## BaZrAs2 in P63/mmc
SevenNet-l3i5 (machine-learned potential) results
unit-cell volume: 218.9 Å³
number of formula units Z: 2
volume per atom: 27.36 Å³

## Mg3Zn4O7 in R3m
rigid-ion Morse (force field) results
cell volume (hexagonal axes): 497.6 Å³
number of formula units Z: 3

## ZnAl<sub>2</sub>SeS<sub>3</sub> in Cm, No. 8
LDA+U results
unit cell volume: 281.8 Å³
number of formula units Z: 2

## Li<sub>2</sub>FeF<sub>5</sub> in Cmcm, No. 63
r²SCAN+U results
conventional cell volume (Z = 4): 371.5 Å³

## K<sub>2</sub>AgP in Cmcm, No. 63
r²SCAN results
unit-cell volume: 449.4 Å³
number of atoms in the cell: 16

## Ag<sub>3</sub>PSe<sub>4</sub> in Pmn2<sub>1</sub>, No. 31
r²SCANh results
unit cell volume (Z = 2): 391.7 Å³

## In2Ga4O9 in P-3c1
HSE results
cell volume V: 318.0 Å³
number of atoms in the cell: 30

## CuGaSiSe<sub>4</sub> in Ama2, No. 40
GGA-PBEsol results
volume of the unit cell: 632.3 Å³
number of formula units Z: 4
volume per atom: 22.58 Å³

## YNiTiS5 in P1
r²SCAN+rVV10 results
volume of the conventional unit cell (80 atoms): 1567 Å³

## Al<sub>4</sub>PAs<sub>3</sub> in Pmm2, No. 25
PBE+D3(BJ) results
unit cell volume: 177.1 Å³
number of formula units Z: 1
volume per atom: 22.14 Å³

## Na<sub>2</sub>BaAl<sub>4</sub>Si<sub>4</sub>O<sub>16</sub> in Iba2, No. 45
r²SCAN results
volume of the unit cell: 1429 Å³
number of atoms in the cell: 108
volume per atom: 13.23 Å³

## TcP in Pnma, No. 62
r²SCAN results
conventional cell volume (8 atoms): 108.2 Å³